DFT results

With r2SCAN+D4, we obtain for P4TeS4 (space group No. 2) a calculated band gap of 1.57 eV.